Computed values

According to r2SCAN with HSE06 band edges, a zinc-on-gallium antisite defect in GaZnAgS<sub>3</sub> in Cm (optimal growth conditions for forming the defect) (remark: further charges may be stable) has a defect formation energy at the valence band maximum (q = +1) of 1.29 eV, a defect formation energy at the valence band maximum (q = 0) of 0.37 eV and a defect formation energy at the valence band maximum (q = -1) of 0.82 eV.